{"formula": "LiSi2B", "sg": "P42/nmc", "case": "calculated at 300 K", "xc": "r²SCAN", "frequency at 50% cumulative lattice thermal conductivity for 100 nm grains [cm-1]": 132, "frequency at 90% cumulative lattice thermal conductivity for 100 nm grains [cm-1]": 250}